Computed values

Within r2SCAN+U shifted to the HSE06 gap, NiLiNa3SeO6 in C2 is found to have a direct-transition absorption onset at α = 1 × 10⁴ cm⁻¹ of 4.32 eV, a calculated absorption edge offset above E_g of 0.85 eV, a direct-transition absorption onset at α = 10 × 10⁴ cm⁻¹ of 5.02 eV, a direct-transition absorption coefficient α(589 nm) of 0.00 per μm and an ideal PCE at 0.5 μm absorber thickness (direct transitions only) of 0.1 %. Within r2SCAN+U shifted to the HSE06 gap, K2Fe(SeO4)2·2H2O in P-1 is found to have a direct-transition absorption onset at α = 1 × 10⁴ cm⁻¹ of 4.15 eV, a calculated absorption edge offset above E_g of 1.03 eV, a direct-transition absorption onset at α = 10 × 10⁴ cm⁻¹ of 6.28 eV, a direct-transition absorption coefficient α(589 nm) of 0.00 per μm and an ideal PCE at 0.5 μm absorber thickness (direct transitions only) of 0.4 %. Within r2SCAN+U shifted to the HSE06 gap, the calcium tin vanadium fluoride CaSnVF6 in P-31c is found to have a direct-transition absorption onset at α = 1 × 10⁴ cm⁻¹ of 3.27 eV, a calculated absorption edge offset above E_g of 0.40 eV, a direct-transition absorption onset at α = 10 × 10⁴ cm⁻¹ of 5.85 eV, a direct-transition absorption coefficient α(589 nm) of 0.00 per μm and an ideal PCE at 0.5 μm absorber thickness (direct transitions only) of 2.7 %. Within r2SCAN+rVV10 shifted to the HSE06 gap, HfP2S6 in R3 is found to have a direct-transition absorption onset at α = 1 × 10⁴ cm⁻¹ of 2.96 eV, a calculated absorption edge offset above E_g of 0.04 eV, a direct-transition absorption onset at α = 10 × 10⁴ cm⁻¹ of 3.42 eV, a direct-transition absorption coefficient α(589 nm) of 0.00 per μm and an ideal PCE at 0.5 μm absorber thickness (direct transitions only) of 4.8 %. Within r2SCAN shifted to the HSE06 gap, Gd(TeO3)Br in Pnma is found to have a direct-transition absorption onset at α = 1 × 10⁴ cm⁻¹ of 4.97 eV, a calculated absorption edge offset above E_g of 0.02 eV, a direct-transition absorption onset at α = 10 × 10⁴ cm⁻¹ of 5.02 eV, a direct-transition absorption coefficient α(589 nm) of 0.00 per μm and an ideal PCE at 0.5 μm absorber thickness (direct transitions only) of 0.0 %. Within r2SCAN+rVV10 shifted to the HSE06 gap, C18H20CuN6O10 in P-1 is found to have a direct-transition absorption onset at α = 1 × 10⁴ cm⁻¹ of 4.09 eV, a calculated absorption edge offset above E_g of 0.50 eV, a direct-transition absorption onset at α = 10 × 10⁴ cm⁻¹ of 4.53 eV, a direct-transition absorption coefficient α(589 nm) of 0.00 per μm and an ideal PCE at 0.5 μm absorber thickness (direct transitions only) of 0.2 %. Within r2SCAN+rVV10 shifted to the HSE06 gap, Cs6ICl5 in C2/m is found to have a direct-transition absorption onset at α = 1 × 10⁴ cm⁻¹ of 5.51 eV, a calculated absorption edge offset above E_g of 0.09 eV, a direct-transition absorption onset at α = 10 × 10⁴ cm⁻¹ of 6.22 eV, a direct-transition absorption coefficient α(589 nm) of 0.00 per μm and an ideal PCE at 0.5 μm absorber thickness (direct transitions only) of 0.0 %. Within r2SCAN+rVV10 shifted to the HSE06 gap, the potassium cerium actinium sulfide K3CeAc2S6 in C2/m is found to have a direct-transition absorption onset at α = 1 × 10⁴ cm⁻¹ of 3.25 eV, a calculated absorption edge offset above E_g of 0.02 eV, a direct-transition absorption onset at α = 10 × 10⁴ cm⁻¹ of 5.45 eV, a direct-transition absorption coefficient α(589 nm) of 0.00 per μm and an ideal PCE at 0.5 μm absorber thickness (direct transitions only) of 1.2 %. Within r2SCAN+rVV10 shifted to the HSE06 gap, LiSO3Cl in C2/m is found to have a direct-transition absorption onset at α = 1 × 10⁴ cm⁻¹ of 6.92 eV, a calculated absorption edge offset above E_g of 0.48 eV, a direct-transition absorption onset at α = 10 × 10⁴ cm⁻¹ of 7.77 eV, a direct-transition absorption coefficient α(589 nm) of 0.00 per μm and an ideal PCE at 0.5 μm absorber thickness (direct transitions only) of 0.0 %. Within r2SCAN+U+rVV10 shifted to the HSE06 gap, the potassium molybdenum chloride K3Mo2Cl9 in P6_3/m is found to have a direct-transition absorption onset at α = 1 × 10⁴ cm⁻¹ of 3.89 eV, a calculated absorption edge offset above E_g of 0.29 eV, a direct-transition absorption onset at α = 10 × 10⁴ cm⁻¹ of 4.31 eV, a direct-transition absorption coefficient α(589 nm) of 0.00 per μm and an ideal PCE at 0.5 μm absorber thickness (direct transitions only) of 0.2 %. the cesium thallium fluoride Cs2TlF5 in C2/m was studied in r2SCAN shifted to the HSE06 gap, where its direct-transition absorption onset at α = 1 × 10⁴ cm⁻¹ equals 5.45 eV, its calculated absorption edge offset above E_g equals 0.41 eV, its direct-transition absorption onset at α = 10 × 10⁴ cm⁻¹ equals 5.87 eV, its direct-transition absorption coefficient α(589 nm) equals 0.00 per μm and its ideal PCE at 0.5 μm absorber thickness (direct transitions only) equals 0.0 %. the sodium gold fluoride NaAu2F7 in C2/c was studied in r2SCAN shifted to the HSE06 gap, where its direct-transition absorption onset at α = 1 × 10⁴ cm⁻¹ equals 4.36 eV, its calculated absorption edge offset above E_g equals 0.12 eV, its direct-transition absorption onset at α = 10 × 10⁴ cm⁻¹ equals 4.85 eV, its direct-transition absorption coefficient α(589 nm) equals 0.00 per μm and its ideal PCE at 0.5 μm absorber thickness (direct transitions only) equals 0.0 %.